Computed values

Calculations on BiCu2InSe4 in I-42m with r2SCAN+rVV10 yield an electron mass (in the ab plane) of 0.47 m_e and an electron mass (along c) of 3.4 m_e.

Calculations on BiCdS2Cl in Pnma with DFT-r2SCAN yield an electron mass (along b) of 0.21 m_e, an electron mass (along a) of 0.52 m_e and an electron mass (along c) of 3.3 m_e.